{"compound": "C4H7BrINTe2", "space_group": "Cc", "method": "DFT-PBEsol", "unit-cell volume (Z = 4) [Å³]": 1017, "volume per atom [Å³]": 15.89}
{"compound": "BaMg3Ge2", "space_group": "P4/nmm", "method": "DFT (r2SCAN)", "unit-cell volume (Z = 2) [Å³]": 301.4}
{"compound": "NbW2Mo", "space_group": "F-43m", "method": "DFT-PBEsol", "unit-cell volume (Z = 4) [Å³]": 255.4}
{"compound": "W2Ru6SiGe3", "space_group": "I4mm", "method": "DFT-PBEsol", "unit-cell volume [Å³]": 326.2, "number of formula units Z": 2, "volume per atom [Å³]": 13.59}
{"compound": "Ca3Mg7Zn2", "space_group": "R-3m", "method": "DFT (r2SCAN)", "unit-cell volume (hexagonal axes, Z = 3) [Å³]": 913.3}
{"compound": "Rb2CoPtF6", "space_group": "P4/mmm", "method": "r²SCAN+U", "unit-cell volume [Å³]": 153.9, "number of atoms in the cell": 10}
{"compound": "InThMo2N5", "space_group": "Pm", "method": "DFT (r2SCAN)", "unit-cell volume [Å³]": 692.3, "number of formula units Z": 6}
{"compound": "MoMn2Al", "space_group": "Fm-3m", "method": "DFT (r2SCAN)", "remark": "doubtful", "unit-cell volume [Å³]": 231.6, "number of atoms in the cell": 16}